With r2SCAN+rVV10, we obtain for amorphous Si0.83La0.1Al0.07O0.56N0.91 (remark: a learned potential made the glass) a vibrational entropy at 300 K of 1.49 k_B per atom and a zero-point energy per atom of 103 meV per atom.